DFT results

According to r2SCAN+rVV10, leiteite ZnAs<sub>2</sub>O<sub>4</sub> (at 300 K) has a phonon frequency below which 50% of the heat is carried for a grain size of 100 nm of 53 cm^-1 and a phonon frequency below which 90% of the heat is carried for a grain size of 100 nm of 195 cm^-1. According to r2SCAN+rVV10, TiPbO<sub>3</sub> [R-3, No. 148] (at 300 K) has a phonon frequency below which 50% of the heat is carried for a grain size of 100 nm of 51 cm^-1 and a phonon frequency below which 90% of the heat is carried for a grain size of 100 nm of 262 cm^-1. According to r2SCAN meta-GGA, InTlS<sub>2</sub>-III (at 300 K) has a phonon frequency below which 50% of the heat is carried for a grain size of 100 nm of 78 cm^-1 and a phonon frequency below which 90% of the heat is carried for a grain size of 100 nm of 188 cm^-1. At the r2SCAN meta-GGA level, FeSi<sub>4</sub>P<sub>4</sub> [P1, No. 1] (at 300 K) shows a phonon frequency below which 50% of the heat is carried for a grain size of 100 nm of 145 cm^-1 and a phonon frequency below which 90% of the heat is carried for a grain size of 100 nm of 243 cm^-1. According to r2SCAN meta-GGA, SbO<sub>5</sub>P [C2/c, No. 15] (at 300 K) has a phonon frequency below which 50% of the heat is carried for a grain size of 100 nm of 93 cm^-1 and a phonon frequency below which 90% of the heat is carried for a grain size of 100 nm of 268 cm^-1. According to r2SCAN+U, Cr<sub>3</sub>O<sub>4</sub> [I4<sub>1</sub>/amd, No. 141] (at 600 K) has a phonon frequency below which 50% of the heat is carried for a grain size of 100 nm of 125 cm^-1 and a phonon frequency below which 90% of the heat is carried for a grain size of 100 nm of 277 cm^-1. At the r2SCAN+U level, TiCrSbO<sub>6</sub> [P4<sub>2</sub>nm, No. 102] (at 600 K) shows a phonon frequency below which 50% of the heat is carried for a grain size of 100 nm of 115 cm^-1 and a phonon frequency below which 90% of the heat is carried for a grain size of 100 nm of 318 cm^-1. According to r2SCAN+rVV10, BaBAsS<sub>4</sub> [Pnma, No. 62] (at 600 K) has a phonon frequency below which 50% of the heat is carried for a grain size of 100 nm of 41 cm^-1 and a phonon frequency below which 90% of the heat is carried for a grain size of 100 nm of 164 cm^-1. At the r2SCAN+rVV10 level, BaAu2GeSe2S2 [C2] (at 600 K) shows a phonon frequency below which 50% of the heat is carried for a grain size of 100 nm of 28 cm^-1 and a phonon frequency below which 90% of the heat is carried for a grain size of 100 nm of 67 cm^-1. At the r2SCAN+rVV10 level, ordered MgTe<sub>0.5</sub>Se<sub>0.5</sub> [Cm, No. 8] (at 300 K) shows a phonon frequency below which 50% of the heat is carried for a grain size of 100 nm of 54 cm^-1 and a phonon frequency below which 90% of the heat is carried for a grain size of 100 nm of 100 cm^-1. According to r2SCAN meta-GGA, MoDyO<sub>4</sub>F [P2<sub>1</sub>/c, No. 14] (at 300 K) has a phonon frequency below which 50% of the heat is carried for a grain size of 100 nm of 55 cm^-1 and a phonon frequency below which 90% of the heat is carried for a grain size of 100 nm of 350 cm^-1. At the r2SCAN meta-GGA level, BaGaPO [P3m1] (at 300 K) shows a phonon frequency below which 50% of the heat is carried for a grain size of 100 nm of 67 cm^-1 and a phonon frequency below which 90% of the heat is carried for a grain size of 100 nm of 164 cm^-1. At the r2SCAN meta-GGA level, NaI<sub>3</sub>O<sub>8</sub> [P-4, No. 81] (at 300 K) shows a phonon frequency below which 50% of the heat is carried for a grain size of 100 nm of 32 cm^-1 and a phonon frequency below which 90% of the heat is carried for a grain size of 100 nm of 177 cm^-1. At the r2SCAN meta-GGA level, ordered Sr<sub>3.5</sub>Ca<sub>0.5</sub>PdO<sub>6</sub> [R32, No. 155] (at 300 K) shows a phonon frequency below which 50% of the heat is carried for a grain size of 100 nm of 76 cm^-1 and a phonon frequency below which 90% of the heat is carried for a grain size of 100 nm of 186 cm^-1. At the r2SCAN meta-GGA level, ordered Mg<sub>0.25</sub>Zn<sub>0.75</sub>S [I-42m, No. 121] (at 600 K) shows a phonon frequency below which 50% of the heat is carried for a grain size of 100 nm of 59 cm^-1 and a phonon frequency below which 90% of the heat is carried for a grain size of 100 nm of 122 cm^-1. According to r2SCAN meta-GGA, GaBiO<sub>3</sub> [Pmc2<sub>1</sub>, No. 26] (at 300 K) has a phonon frequency below which 50% of the heat is carried for a grain size of 100 nm of 68 cm^-1 and a phonon frequency below which 90% of the heat is carried for a grain size of 100 nm of 392 cm^-1. According to r2SCAN meta-GGA, PtCaGeO<sub>6</sub> [P-31c, No. 163] (at 300 K) has a phonon frequency below which 50% of the heat is carried for a grain size of 100 nm of 91 cm^-1 and a phonon frequency below which 90% of the heat is carried for a grain size of 100 nm of 155 cm^-1. According to r2SCAN meta-GGA, MoTbB<sub>4</sub> [Pbam, No. 55] (at 600 K) has a phonon frequency below which 50% of the heat is carried for a grain size of 100 nm of 108 cm^-1 and a phonon frequency below which 90% of the heat is carried for a grain size of 100 nm of 430 cm^-1. At the r2SCAN+rVV10 level, Tm(OH)2Cl [P21/m] (at 300 K) shows a phonon frequency below which 50% of the heat is carried for a grain size of 100 nm of 76 cm^-1. At the r2SCAN+U level, RhFe<sub>3</sub>Zn<sub>2</sub>O<sub>8</sub> [R-3m, No. 166] (at 300 K) shows a phonon frequency below which 50% of the heat is carried for a grain size of 100 nm of 95 cm^-1 and a phonon frequency below which 90% of the heat is carried for a grain size of 100 nm of 236 cm^-1. At the r2SCAN meta-GGA level, delta-Y<sub>2</sub>Si<sub>2</sub>O<sub>7</sub> [Pnma, No. 62] (at 600 K) shows a phonon frequency below which 50% of the heat is carried for a grain size of 100 nm of 74 cm^-1 and a phonon frequency below which 90% of the heat is carried for a grain size of 100 nm of 199 cm^-1. At the r2SCAN+rVV10 level, AlSiAsS [P3m1, No. 156] (at 300 K) shows a phonon frequency below which 50% of the heat is carried for a grain size of 100 nm of 94 cm^-1 and a phonon frequency below which 90% of the heat is carried for a grain size of 100 nm of 165 cm^-1. According to r2SCAN meta-GGA, Er₃CuGeS₇ [P6₃] (at 600 kelvin) has a phonon frequency below which 50% of the heat is carried for a grain size of 100 nm of 38 cm^-1 and a phonon frequency below which 90% of the heat is carried for a grain size of 100 nm of 85 cm^-1. At the r2SCAN+U level, SnMnO<sub>4</sub> [Cmmm, No. 65] (at 300 K) shows a phonon frequency below which 50% of the heat is carried for a grain size of 100 nm of 157 cm^-1 and a phonon frequency below which 90% of the heat is carried for a grain size of 100 nm of 328 cm^-1.